Q: What does r²SCAN give for Ti5CoRh4 (P4/mmm)?
A: The magnetic moment at the Co site is 1.50 μB.

Q: What does r²SCAN give for Al3Pd2FeTi3 (P-62m)?
A: The L* value is 77, the CIELAB a* is 0.00, the CIE 1976 b* coordinate is 3 and the CIELAB chroma C* is 3.

Task: estimate the r²SCAN result for Mo2MnS4 (C2/m).
Answer: net magnetic moment μ 0.00 Bohr magnetons per atom

Task: estimate the SevenNet-l3i5 (machine-learned potential) result for Ag3Ir4 (I4/mmm).
Answer: volume per atom 16.0 A^3/atom

Task: estimate the r2SCAN+rVV10 with HSE06 band edges result for Ba2NF (10-11) [R-3m] with a Sb2Te (0001) [P-3m1] overlayer (remark: this method failed a lab check: a barrier's change between two metals on one substrate).
Answer: electron Schottky barrier 1.46 eV and hole Schottky barrier 0.376 eV

Task: estimate the r²SCAN result for SrMg2Ir2B (P4/mmm).
Answer: K_0 92 GPa

Q: What does r²SCAN give for Au2Pd3Mg (P-62m)?
A: The C11 is 207 GPa, the C12 is 123 GPa, the C13 is 105 GPa, the C33 is 250 GPa and the C44 is 36.0 GPa.

Q: What does r2SCAN + spin-orbit coupling give for MgAs2 (I4122)?
A: The intrinsic thermopower at 600 K with a scattering rate proportional to the density of states is -862 μV/K and the intrinsic thermopower at 900 K with a scattering rate proportional to the density of states is -587 μV/K.